First-principles data

Ca2AgZn6 [Fm-3m] | r²SCAN | unit cell volume: 704.9 Å³ | number of formula units Z: 4 | volume per atom: 19.58 Å³
Zr2AlO5 [Cmcm] | r²SCAN | conventional cell volume (32 atoms): 401.1 Å³
HfVSi [P4/nmm] | r²SCAN | volume of the conventional unit cell: 95.04 Å³ | number of atoms in the cell: 6
ScInNb2S4Se4 [Cm] | r²SCAN+rVV10 | unit cell volume: 555.3 Å³ | number of atoms in the cell: 24
VSe5 [Cmcm] | r²SCAN+rVV10 | unit cell volume (Z = 4): 572.6 Å³
Sc5SbP4 [Immm] | MACE-MPA-0 (machine-learned potential) | conventional cell volume: 401.4 Å³ | number of atoms in the cell: 20
CsLiPb2 [I-42d] | r²SCAN | cell volume V: 1268 Å³ | number of formula units Z: 8 | volume per atom: 39.64 Å³
SnW3S7Te [P3m1] | SCAN+rVV10 | volume of the conventional unit cell (12 atoms): 238.2 Å³
TaFeAl2 [C2/m] | r²SCAN | unit cell volume (48 atoms): 693.1 Å³
MgCdZnTe3 [P63mc] | PBEsol | cell volume: 382.0 Å³ | number of atoms in the cell: 12
Mg4RuAg3 [P4/mmm] | PBEsol | volume of the unit cell (Z = 1): 135.2 Å³ | volume per atom: 16.90 Å³
α-lithium aluminium oxide | PW91 | volume of the conventional unit cell (hexagonal axes, Z = 3): 98.91 Å³
Rh5GeB2 [Immm] | r²SCAN | cell volume V (Z = 2): 197.8 Å³
WRuCu [I4mm] | MACE-MPA-0 (machine-learned potential) | conventional cell volume: 82.47 Å³ | number of atoms in the cell: 6
ZrGeS3Se [Cmc21] | LDA | unit cell volume: 497.4 Å³ | number of atoms in the cell: 24
Hg3SeTe2 [P3m1] | PET-OMAD-S (machine-learned potential) | cell volume V (Z = 1): 196.2 Å³ | volume per atom: 32.70 Å³
Hf2V2SiGe [Cmmm] | r²SCAN | volume of the unit cell: 386.9 Å³ | number of atoms in the cell: 24
Ni2Al2Se5 [P-3m1] | r²SCAN+rVV10 (remark: not the ground state; doubtful) | conventional cell volume: 182.5 Å³ | number of formula units Z: 1
IrSiTe [Fdd2] | r²SCAN+rVV10 | unit cell volume (48 atoms): 925.0 Å³
B6N5As [Pmm2] | MS0 | volume of the unit cell: 83.84 Å³ | number of atoms in the cell: 12 | volume per atom: 6.987 Å³
Sr2IrCu [R3m] | SCAN+rVV10 | unit-cell volume (hexagonal axes): 361.2 Å³ | number of atoms in the cell: 12
MoCo [P4/mmm] | MACE-MPA-0 (machine-learned potential) | volume of the unit cell: 25.98 Å³ | number of formula units Z: 1
Pt2PTe3 [P-3m1] | PBEsol | unit cell volume (Z = 2): 269.5 Å³ | volume per atom: 22.46 Å³
gadolinium orthoaluminate perovskite [Pnma] | PBE+U | unit-cell volume: 213.6 Å³ | number of formula units Z: 4
MnCr2Co5 [Cmmm] | PBEsol | unit cell volume (16 atoms): 162.9 Å³
Zn4STe3 [P3m1] | PET-OMat-S (machine-learned potential) | cell volume (8 atoms): 217.4 Å³ | volume per atom: 27.18 Å³
HfTiIr4Zn2 [I-4m2] | PBEsol | cell volume (32 atoms): 467.2 Å³ | volume per atom: 14.60 Å³
YZnCuSi2 [I-4m2] | r²SCAN-L | conventional cell volume (10 atoms): 163.6 Å³
Sc2CuPdAl2 [C2/m] | r²SCAN | unit cell volume: 199.6 Å³ | number of formula units Z: 2
In2Al3AsSb4 [Imm2] | MACE-MPA-0 (machine-learned potential) | cell volume: 617.1 Å³ | number of formula units Z: 2
Pd2AuSn4 [C2/m] | PBEsol | unit-cell volume (14 atoms): 302.0 Å³
C8H7ClO2Ru [P-1] | rVV10 (remark: doubtful: the cell isn't fully relaxed) | unit cell volume: 437.5 Å³ | number of atoms in the cell: 38 | volume per atom: 11.51 Å³